Computed values

We ran r²SCAN+rVV10 on Sr2AgHgSnBi in P3m1 and found that its total spin moment per formula unit is 0.00 μB. When Co4In3Ge in Pmmm is calculated with r²SCAN (remark: another spin order may be lower), the total spin moment per formula unit is 2.95 μB. When disilver sulfide in Cmcm is calculated with HSE, the total spin moment per formula unit is 0.00 μB. We ran GGA-PBEsol on Fe8Rh3Pt2Ni3 in Amm2 (remark: another spin order may be lower) and found that its total spin moment per formula unit is 24.69 μB.